{"compound": "Nb2CIn MAX phase", "method": "SevenNet-0 (machine-learned potential)", "conventional cell volume (Z = 2) [Å³]": 129.3}
{"compound": "VInF3", "space_group": "Pm-3m", "method": "rMS-RPBEl", "volume of the unit cell (5 atoms) [Å³]": 77.11}
{"compound": "Mg4Be3S6Se", "space_group": "R3m", "method": "r²SCAN", "conventional cell volume (hexagonal axes) [Å³]": 815.1, "number of atoms in the cell": 42}
{"compound": "MnCuGa", "space_group": "P-62m", "method": "r²SCAN", "volume of the conventional unit cell [Å³]": 121.9, "number of formula units Z": 3}
{"compound": "LiTaSe3", "space_group": "C2", "method": "r²SCAN", "unit cell volume [Å³]": 469.8, "number of atoms in the cell": 20}
{"compound": "LuBiO2Se", "space_group": "P21/m", "method": "HSE06+D3", "conventional cell volume [Å³]": 180.0, "number of formula units Z": 2}
{"compound": "TiSnS4", "space_group": "I-4", "method": "PBEsol", "conventional cell volume (Z = 2) [Å³]": 301.8}
{"compound": "Al2InGa3Sb6", "space_group": "P31m", "method": "MACE-MPA-0 (machine-learned potential)", "unit-cell volume (Z = 1) [Å³]": 369.2}
{"compound": "inverse spinel MgGa2O4", "space_group": "Imma", "method": "PBE", "cell volume V [Å³]": 294.7, "number of formula units Z": 4, "volume per atom [Å³]": 10.52}
{"compound": "Ti2PtSiGe", "space_group": "Pmc21", "method": "GAM", "unit cell volume [Å³]": 147.9, "number of atoms in the cell": 10}
{"compound": "PtAu8Zn2", "space_group": "C2/m", "method": "r²SCAN", "volume of the conventional unit cell [Å³]": 366.3, "number of formula units Z": 2}
{"compound": "Sr2AuBi", "space_group": "Fm-3m", "method": "r2SCAN+rVV10", "volume of the conventional unit cell (Z = 4) [Å³]": 495.0}
{"compound": "In5Al2P2As5", "space_group": "R3m", "method": "MACE-MPA-0 (machine-learned potential)", "volume of the conventional unit cell (hexagonal axes) [Å³]": 1129, "number of atoms in the cell": 42}
{"compound": "ScMgCu4", "space_group": "F-43m", "method": "r²SCAN", "cell volume (Z = 4) [Å³]": 343.2, "volume per atom [Å³]": 14.30}
{"compound": "TaNbN2", "space_group": "Fmmm", "method": "PET-OMAD-S (machine-learned potential)", "unit cell volume [Å³]": 598.1, "number of atoms in the cell": 48}
{"compound": "In2AlSb3", "space_group": "I-4m2", "method": "MACE-MPA-0 (machine-learned potential)", "volume of the conventional unit cell (12 atoms) [Å³]": 406.1}
{"compound": "MoNiGa", "space_group": "I4mm", "method": "LDA", "volume of the unit cell [Å³]": 76.39, "number of atoms in the cell": 6}
{"compound": "FeCoPt2", "space_group": "P4/mmm", "method": "PBEsol", "unit cell volume [Å³]": 52.67, "number of atoms in the cell": 4}
{"compound": "MgCdSeTe", "space_group": "Pmm2", "method": "PET-OMat-S (machine-learned potential)", "volume of the conventional unit cell [Å³]": 127.0, "number of atoms in the cell": 4}
{"compound": "V2Ir3Ga", "space_group": "P4/mmm", "method": "SevenNet-l3i5 (machine-learned potential)", "cell volume [Å³]": 84.64, "number of atoms in the cell": 6}
{"compound": "Sr2Pt(OH)8", "space_group": "P21/c", "method": "r²SCAN", "unit cell volume [Å³]": 362.1, "number of formula units Z": 2}
{"compound": "NaCaTa2O6", "space_group": "Pmn21", "method": "r²SCAN", "volume of the conventional unit cell [Å³]": 239.6, "number of formula units Z": 2}
{"compound": "fcc Cs", "method": "AM05", "volume of the unit cell [Å³]": 471.9, "number of atoms in the cell": 4, "volume per atom [Å³]": 118.0}
{"compound": "NbRuIn2Sn3", "space_group": "P42/mcm", "method": "r²SCAN", "unit cell volume (Z = 4) [Å³]": 611.5}